## Ba3CaAu (Pm-3m, no. 221)
r²SCAN results
volume: 53.9 Å³/atom

## Al3AsTe2 (C2/m, no. 12)
HSE results
volume: 22.2 Å³/atom

## AlGaS2Te (Pmm2)
PET-MAD-S 1.6 (machine-learned potential) results
volume: 25.8 Å³/atom

## Sr3Ga5 (Cmcm, no. 63)
r²SCAN results
volume: 25.2 Å³/atom